Simulation summary

BeS₅Zn₄ (I4̄m2) by r²SCAN (remark: signs depend on the cell's orientation) => piezoelectric matrix element d15 (strain-charge form) -1.1 pC/N, piezoelectric matrix element d31 (strain-charge form) -0.8 pC/N
C₄CuK₃N₄ (R3c) by r²SCAN (remark: signs depend on the cell's orientation) => piezoelectric matrix element d15 (strain-charge form) -10.8 pC/N, piezoelectric matrix element d22 (strain-charge form) 10.1 pC/N, piezoelectric matrix element d31 (strain-charge form) -11.7 pC/N, piezoelectric matrix element d33 (strain-charge form) 14.1 pC/N
GaOPSe₃ (P1) by r²SCAN (remark: signs depend on the cell's orientation) => piezoelectric matrix element d21 (strain-charge form) -1.8 pC/N, piezoelectric matrix element d22 (strain-charge form) -0.4 pC/N, piezoelectric matrix element d23 (strain-charge form) 1.9 pC/N, piezoelectric matrix element d24 (strain-charge form) -1.6 pC/N, piezoelectric matrix element d25 (strain-charge form) -0.5 pC/N, piezoelectric matrix element d26 (strain-charge form) 1.5 pC/N
AuTe₂Y (Ima2) by r2SCAN+rVV10 and r2SCAN (remark: signs depend on the cell's orientation) => piezoelectric matrix element d15 (strain-charge form) -1.9 pC/N, piezoelectric matrix element d24 (strain-charge form) -0.5 pC/N, piezoelectric matrix element d31 (strain-charge form) -5.0 pC/N, piezoelectric matrix element d32 (strain-charge form) 1.6 pC/N, piezoelectric matrix element d33 (strain-charge form) -0.5 pC/N
Ba₂MoO₅ (Pna2₁) by r²SCAN (remark: signs depend on the cell's orientation) => piezoelectric matrix element d15 (strain-charge form) 10.9 pC/N, piezoelectric matrix element d24 (strain-charge form) 1.7 pC/N, piezoelectric matrix element d31 (strain-charge form) 18.2 pC/N, piezoelectric matrix element d32 (strain-charge form) -15.6 pC/N, piezoelectric matrix element d33 (strain-charge form) 27.6 pC/N
Co3MnS4 (P-43m) by r2SCAN+U and HSE06 (remark: signs depend on the cell's orientation) => piezoelectric matrix element d14 (strain-charge form) -10.3 pC/N
wurtzite-derived Mg₂N₃Sb (Cmc2₁) by r²SCAN (remark: signs depend on the cell's orientation) => piezoelectric matrix element d15 (strain-charge form) -4.7 pC/N, piezoelectric matrix element d24 (strain-charge form) -4.1 pC/N, piezoelectric matrix element d31 (strain-charge form) -4.5 pC/N, piezoelectric matrix element d32 (strain-charge form) -4.8 pC/N, piezoelectric matrix element d33 (strain-charge form) 10.9 pC/N
BaCuAsS4 (I-4) by r2SCAN+rVV10 and r2SCAN (remark: signs depend on the cell's orientation) => piezoelectric matrix element d14 (strain-charge form) -3.6 pC/N, piezoelectric matrix element d15 (strain-charge form) -12.6 pC/N, piezoelectric matrix element d31 (strain-charge form) -2.9 pC/N, piezoelectric matrix element d36 (strain-charge form) -14.3 pC/N
O₈W₂Zr (Pmn2₁) by r²SCAN (remark: signs depend on the cell's orientation) => piezoelectric matrix element d15 (strain-charge form) 31.4 pC/N, piezoelectric matrix element d24 (strain-charge form) 2.7 pC/N, piezoelectric matrix element d31 (strain-charge form) 3.8 pC/N, piezoelectric matrix element d32 (strain-charge form) -2.6 pC/N, piezoelectric matrix element d33 (strain-charge form) 2.8 pC/N
6H-CdI2 (P3m1) by r2SCAN+rVV10 and r2SCAN (remark: signs depend on the cell's orientation) => piezoelectric matrix element d15 (strain-charge form) 3.9 pC/N, piezoelectric matrix element d22 (strain-charge form) 0.0 pC/N, piezoelectric matrix element d31 (strain-charge form) -0.1 pC/N, piezoelectric matrix element d33 (strain-charge form) 0.3 pC/N
As₃O₉Y (Cc) by r²SCAN (remark: signs depend on the cell's orientation) => piezoelectric matrix element d11 (strain-charge form) 0.0 pC/N, piezoelectric matrix element d12 (strain-charge form) -2.7 pC/N, piezoelectric matrix element d13 (strain-charge form) -1.7 pC/N, piezoelectric matrix element d15 (strain-charge form) -0.3 pC/N, piezoelectric matrix element d24 (strain-charge form) 9.9 pC/N, piezoelectric matrix element d26 (strain-charge form) 2.1 pC/N
Ag₃F₇Pd (Cm) by r²SCAN (remark: signs depend on the cell's orientation) => piezoelectric matrix element d11 (strain-charge form) -5.7 pC/N, piezoelectric matrix element d12 (strain-charge form) 2.2 pC/N, piezoelectric matrix element d13 (strain-charge form) 6.6 pC/N, piezoelectric matrix element d15 (strain-charge form) 6.0 pC/N, piezoelectric matrix element d24 (strain-charge form) 53.3 pC/N, piezoelectric matrix element d26 (strain-charge form) 6.1 pC/N
BaO₉Si₄ (P6̄c2) by r²SCAN (remark: signs depend on the cell's orientation) => piezoelectric matrix element d22 (strain-charge form) 0.0 pC/N
Zr2Pt2GaSb (I-42d) by r²SCAN (remark: signs depend on the cell's orientation) => piezoelectric matrix element d14 (strain-charge form) -2.8 pC/N, piezoelectric matrix element d36 (strain-charge form) -2.4 pC/N
CuCNH₂S₂ (P2₁2₁2₁) by r²SCAN (remark: signs depend on the cell's orientation) => piezoelectric matrix element d14 (strain-charge form) -9.4 pC/N, piezoelectric matrix element d25 (strain-charge form) -3.2 pC/N, piezoelectric matrix element d36 (strain-charge form) 0.6 pC/N
triclinic hilgardite (Ca₂B₅O₉Cl·H₂O) (P1) by r²SCAN (remark: signs depend on the cell's orientation) => piezoelectric matrix element d21 (strain-charge form) -1.1 pC/N, piezoelectric matrix element d22 (strain-charge form) 0.9 pC/N, piezoelectric matrix element d23 (strain-charge form) -0.4 pC/N, piezoelectric matrix element d24 (strain-charge form) -0.1 pC/N, piezoelectric matrix element d25 (strain-charge form) 0.5 pC/N, piezoelectric matrix element d26 (strain-charge form) -0.7 pC/N
LaTiTaO6 (C2) by r²SCAN (remark: signs depend on the cell's orientation) => piezoelectric matrix element d14 (strain-charge form) 1.2 pC/N, piezoelectric matrix element d16 (strain-charge form) -0.2 pC/N, piezoelectric matrix element d21 (strain-charge form) 0.0 pC/N, piezoelectric matrix element d22 (strain-charge form) 1.4 pC/N, piezoelectric matrix element d23 (strain-charge form) -1.2 pC/N, piezoelectric matrix element d25 (strain-charge form) 0.6 pC/N
N₁₂OP₆Zn₄ (I4̄3m) by r²SCAN (remark: signs depend on the cell's orientation) => piezoelectric matrix element d14 (strain-charge form) 0.9 pC/N
HfO₄Zr (P2₁) by r²SCAN (remark: signs depend on the cell's orientation) => piezoelectric matrix element d34 (strain-charge form) -3.4 pC/N, piezoelectric matrix element d36 (strain-charge form) 0.3 pC/N
Al₂Te₆Zn₃ (R3) by r2SCAN+rVV10 and r2SCAN (remark: signs depend on the cell's orientation) => piezoelectric matrix element d11 (strain-charge form) 1.3 pC/N, piezoelectric matrix element d14 (strain-charge form) 0.8 pC/N, piezoelectric matrix element d15 (strain-charge form) -2.4 pC/N, piezoelectric matrix element d22 (strain-charge form) 0.0 pC/N, piezoelectric matrix element d31 (strain-charge form) -0.6 pC/N, piezoelectric matrix element d33 (strain-charge form) -0.4 pC/N
O₈SnTi₃ (P2) by r²SCAN (remark: signs depend on the cell's orientation) => piezoelectric matrix element d34 (strain-charge form) -1.3 pC/N, piezoelectric matrix element d36 (strain-charge form) -7.2 pC/N
AuCr₄GaS₈ (F4̄3m) by r2SCAN and PBEsol+U (remark: signs depend on the cell's orientation) => piezoelectric matrix element d14 (strain-charge form) -2.7 pC/N
Cu₂FeS₄Sn (P4̄2m) by r2SCAN+U and PBEsol+U (remark: signs depend on the cell's orientation) => piezoelectric matrix element d14 (strain-charge form) -2.7 pC/N, piezoelectric matrix element d36 (strain-charge form) -2.9 pC/N
Mg₄N₁₂OP₆ (I4̄3m) by r²SCAN (remark: signs depend on the cell's orientation) => piezoelectric matrix element d14 (strain-charge form) 2.0 pC/N